Nb-Pd compound Nb2Pd (space group Fmmm, orthorhombic) by r2SCAN → total spin moment 0.00 μB/formula unit
ScHf2Ir2PtSnBiTe (space group Imm2, orthorhombic) by r2SCAN → total spin moment 0.00 μB/formula unit
V12Au3Si (vanadium gold silicide) (space group Pmmm, orthorhombic) by r2SCAN → total spin moment 0.00 μB/formula unit
GeSi7 (space group Pbam, orthorhombic) by r2SCAN+rVV10 → total spin moment 0.00 μB/formula unit
CdGa2Ge2Te2Cl2 (space group P-3m1) by r2SCAN+D4 → total spin moment 0.00 μB/formula unit
Ba-Pt-Sn compound Ba2PtSn6 (space group Amm2, orthorhombic) by r2SCAN+rVV10 → total spin moment 0.00 μB/formula unit
Li2Ni4Si4O13 (space group P-1, triclinic) by r2SCAN+U → total spin moment 0.00 μB/formula unit
Na2Ca2Rh3H12 (sodium calcium rhodium hydride) (space group Fmmm, orthorhombic) by r2SCAN → total spin moment 0.00 μB/formula unit
Th2N2ClF (space group P4/nmm, tetragonal) by r2SCAN → total spin moment 0.00 μB/formula unit
PdRh2Te6 (palladium rhodium telluride) (space group C2/m, monoclinic) by r2SCAN+rVV10 → total spin moment 0.00 μB/formula unit
octasulfur monoxide (space group P-1, triclinic) by rev-vdW-DF2 → total spin moment 0.00 μB/formula unit
CaCuSF (space group P4/nmm) by r2SCAN → total spin moment 0.00 μB/formula unit